Computed values

Within r²SCAN, rhombohedral Li3Hf4Ni4In3Sn [R3m] (temperature: 300) is found to have a lattice thermal conductivity along c at 300 K by the Boltzmann equation in r2SCAN of 8.23 W/(m K).

Within r²SCAN, ZnBe2O3 [Cmc21] (temperature: 300) is found to have a lattice thermal conductivity along c at 300 K by the Boltzmann equation in r2SCAN of 34.70 W/(m K) and a rise in the lattice thermal conductivity in r2SCAN at 300 K with one isotope of each element of 4.0 %.

MgHgTe2 [R3m] was studied in r²SCAN, where its lattice thermal conductivity along c at 300 K by the Boltzmann equation in r2SCAN equals 1.32 W/(m K).

Within r²SCAN, tetragonal ErLuH2O2 [P-4m2] (temperature: 300, grain: 20) is found to have a lattice thermal conductivity along c at 300 K by the Boltzmann equation in r2SCAN of 29.53 W/(m K).

Within r2SCAN+rVV10, rhombohedral Be5Te4Se [R3m] (temperature: 300) is found to have a lattice thermal conductivity along c at 300 K by the Boltzmann equation in r2SCAN of 35.04 W/(m K).

orthorhombic zinc gallium tin arsenide (ZnGaSnAs3) [C2221] (temperature: 300) was studied in r2SCAN+rVV10, where its lattice thermal conductivity along c at 300 K by the Boltzmann equation in r2SCAN equals 20.53 W/(m K).

Within r2SCAN+rVV10, monoclinic Cd3TeSe2 [Cc] (temperature: 300) is found to have a lattice thermal conductivity along c at 300 K by the Boltzmann equation in r2SCAN of 3.24 W/(m K).